HgZn3S4 (P-43m) was studied in r2SCAN+rVV10, where its E_f equals -0.8 eV per atom.

Within r2SCAN meta-GGA, the Cu-Ta-Al compound Cu2TaAl (P3m1, No. 156) is found to have a density of 10.14 g/cm³, an energy above the lowest-energy combination of other phases of 120 meV atom⁻¹, a cohesive energy of the solid of 4.96 eV per atom and a DOS at the Fermi level of 0.53 per eV per atom.

Within PBEsol+DMFT at 300 K, paramagnetic, åkermanite-type Ba2CoGe2O7 (double counting: following, bands: pbesol, kelvin: 300) is found to have a band gap of the paramagnetic state from DMFT of 3.9 eV, a largest screened local moment along one axis from paramagnetic DMFT of 2.90 Bohr magnetons and a maximum DMFT instantaneous local moment √⟨m_z²⟩ of 2.90 Bohr magnetons.

Within r2SCAN+U shifted to the HSE06 gap, NiTi2(PO4)3 (R-3c, No. 167) is found to have a calculated onset–gap separation (E_onset − E_gap) of 0.01 eV, a threshold energy for direct absorption of 10 per micrometer of 0.54 eV, an α_dir(589 nm) of 0.00 per μm and an ideal solar cell efficiency η (thickness L = 0.5 μm, direct absorption) of 4.2 %.

Within r2SCAN meta-GGA, nickel indium telluride (Ni3In2Te2) (R-3m, No. 166) is found to have a centre of gravity of the occupied Te 5s states with respect to the Fermi energy of -12.11 eV, a Te 5p PDOS per atom integrated over occupied states of 4.2 and a centre of gravity of the occupied Te 5p states with respect to the Fermi energy of -4.13 eV.

Within r2SCAN meta-GGA, calcium cadmium oxide (Ca9CdO10) (C2/m, No. 12) is found to have a Bader volume averaged over Ca sites of 11.5 Å³, a Bader volume averaged over Cd sites of 15.4 Å³ and a Bader volume averaged over O sites of 15.4 Å³.

A Sc self-interstitial (Sc_i) in yttrium orthoscandate (Pnma, No. 62) was studied in r2SCAN with HSE06 band edges (remark: further charges may be stable), where its trap level E_t − E_v (3+/2+) equals 4.24 eV, its trap depth E_c − E_t (3+/2+) equals 2.09 eV, its trap level E_t − E_v (2+/+) equals 4.62 eV, its trap depth E_c − E_t (2+/+) equals 1.71 eV, its trap level E_t − E_v (+/0) equals 5.25 eV and its trap depth E_c − E_t (+/0) equals 1.08 eV.

Within r2SCAN+rVV10, potassium plutonium zirconium sulfide (K4Pu3ZrS8) (R-3m, No. 166) is found to have a Pu-6d N(E_F) per eV per Pu atom of 0.30, a Pu-5f N(E_F) per eV per Pu atom of 1.94, a Zr-4d N(E_F) per eV per Zr atom of 0.97 and a S-3p N(E_F) per eV per S atom of 0.046.